crystal  symmetry  method  remark  total spin moment [μB/formula unit]
K3NiF6  P-1  r²SCAN  another spin order may be lower  3.0